{"compound": "CaLaAlO4", "space_group": "I4mm", "method": "r2SCAN meta-GGA", "magnetic moment [μB per atom]": 0.00}
{"compound": "HgZnO2", "space_group": "P63/mmc, no. 194", "method": "r2SCAN+rVV10", "magnetic moment [μB per atom]": 0.00}
{"compound": "MgInPO4", "space_group": "Pna21", "method": "r2SCAN meta-GGA", "magnetic moment [μB per atom]": 0.00}
{"compound": "mercury(II) chloride", "space_group": "Pnma, no. 62", "method": "r2SCAN+rVV10", "magnetic moment [μB per atom]": 0.00}
{"compound": "Be4TeO7", "space_group": "F-43m, no. 216", "method": "HSE06 hybrid DFT", "magnetic moment [μB per atom]": 0.00}
{"compound": "Sr2ZrSi3O10", "space_group": "P-1, no. 2", "method": "r2SCAN meta-GGA", "magnetic moment [μB per atom]": 0.00}
{"compound": "PtPo2I6", "space_group": "P-1", "method": "r2SCAN+rVV10", "magnetic moment [μB per atom]": 0.00}
{"compound": "Fe2PS5", "space_group": "Imma, no. 74", "method": "GGA-PBEsol", "magnetic moment [μB per atom]": 0.07}
{"compound": "BiAlO3", "space_group": "P4mm, no. 99", "method": "GGA-PBEsol", "magnetic moment [μB per atom]": 0.00}
{"compound": "NiFe(11-20) slab", "space_group": "P-6m2, no. 187", "system": "6.2 Å film", "method": "GGA-PBEsol", "magnetic moment [μB per atom]": 1.73}
{"compound": "Co2As3P3", "space_group": "R-3, no. 148", "method": "r2SCAN meta-GGA", "magnetic moment [μB per atom]": 0.00}
{"compound": "V6TcSi", "space_group": "Pm-3", "method": "r2SCAN meta-GGA", "magnetic moment [μB per atom]": 0.00}